{"compound": "MgLiKO2", "space_group": "C2/m", "method": "GGA-PBEsol", "formation energy per atom [eV per atom]": -1.97}